First-principles data

| compound | space group | functional | magnetization M [μB per atom] |
|---|---|---|---|
| Hf2MnCo5B2 | P4/mbm | r²SCAN | 0.55 |